Calculated properties

Compound, Space group, Functional, Remark, B/G, Longitudinal elastic wave velocity (vl) [km s⁻¹], Speed of sound (transverse waves) [km s⁻¹], vm [km s⁻¹], Debye temp. [K], Minimum lattice thermal conductivity [W/m·K]
hexagonal Sr2PdCuAs2, P-6m2, r2SCAN, "metallic, and in good metals electrons carry most of the heat", 1.79, 4.46, 2.52, 2.80, 293, 0.65
orthorhombic TiIr2Al8, Immm, r2SCAN, "metallic, and in good metals electrons carry most of the heat", 1.58, 6.40, 3.75, 4.16, 498, 1.3
tetragonal ZrPtAl5, P4/mmm, r2SCAN, "metallic, and in good metals electrons carry most of the heat", 1.80, 6.06, 3.42, 3.81, 439, 1.1
Zr4MnPd, P4/mcc, r2SCAN, "metallic, and in good metals electrons carry most of the heat", 5.37, 4.31, 1.66, 1.89, 206, 0.57
cubic Cu4ZnIn, F-43m, r2SCAN, "metallic, and in good metals electrons carry most of the heat", 3.98, 4.37, 1.90, 2.14, 267, 0.79
tetragonal YBi2Cu2O4Te2, I4/mmm, r2SCAN+rVV10, "metallic, and in good metals electrons carry most of the heat", 1.82, 3.95, 2.23, 2.48, 281, 0.68
CrFe4Al3, P4/mmm, r2SCAN, "metallic, and in good metals electrons carry most of the heat", 1.81, 6.32, 3.57, 3.97, 513, 1.4
Sr3Co2NbO9, C2, r2SCAN+U, -, 1.94, 6.50, 3.60, 4.01, 519, 1.4
orthorhombic YSc3Ni2, Pmc21, r2SCAN, "metallic, and in good metals electrons carry most of the heat", 2.73, 4.89, 2.42, 2.72, 296, 0.72
cubic TaFe5, F-43m, r2SCAN, "metallic, and in good metals electrons carry most of the heat", 1.72, 5.68, 3.25, 3.61, 460, 1.2
tetragonal TiNb2Rh, P4mm, r2SCAN, "metallic, and in good metals electrons carry most of the heat", 3.18, 5.57, 2.62, 2.95, 346, 0.93
monoclinic NH4Ni(HCO2)Cl2, C2/c, r2SCAN+U+rVV10, -, 2.56, 4.21, 2.13, 2.39, 317, 0.94
monoclinic La3Au2Ge2, C2/m, r2SCAN, "metallic, and in good metals electrons carry most of the heat", 2.80, 3.47, 1.71, 1.92, 192, 0.43
rhombohedral Y8As3PS3, R-3m, r2SCAN, "metallic, and in good metals electrons carry most of the heat", 1.54, 5.54, 3.27, 3.63, 374, 0.81
tetragonal Y2Pt4CuSi3, P-4m2, r2SCAN, "metallic, and in good metals electrons carry most of the heat", 7.27, 4.24, 1.45, 1.64, 190, 0.60
cubic CrCoIrAl, F-43m, r2SCAN, "metallic, and in good metals electrons carry most of the heat", 2.23, 5.80, 3.07, 3.43, 438, 1.2
ZnSc3N2, P63/mmc, r2SCAN, "metallic, and in good metals electrons carry most of the heat", 1.97, 6.88, 3.79, 4.22, 518, 1.4
monoclinic Sc2ZnAl2, C2/m, r2SCAN, "metallic, and in good metals electrons carry most of the heat", 1.86, 6.15, 3.44, 3.83, 427, 1.0
monoclinic BaTeF6, P21/c, r2SCAN, -, 1.84, 3.44, 1.93, 2.15, 255, 0.64
rhombohedral NiTi(PO4)2, R3, r2SCAN+U, -, 2.24, 8.14, 4.30, 4.81, 627, 1.8
hexagonal MgNb4S8, P63/mmc, r2SCAN, "metallic, and in good metals electrons carry most of the heat", 1.48, 5.41, 3.22, 3.57, 396, 0.92
orthorhombic Y3Zn2Ga9, Immm, r2SCAN, "metallic, and in good metals electrons carry most of the heat", 1.75, 4.66, 2.65, 2.95, 333, 0.80
SrPd2O4, I41/a, r2SCAN, "metallic, and in good metals electrons carry most of the heat", 2.69, 4.98, 2.48, 2.78, 350, 0.99
monoclinic BaAu2BiSb, P21/m, r2SCAN+rVV10, "metallic, and in good metals electrons carry most of the heat", 3.02, 3.05, 1.46, 1.64, 163, 0.37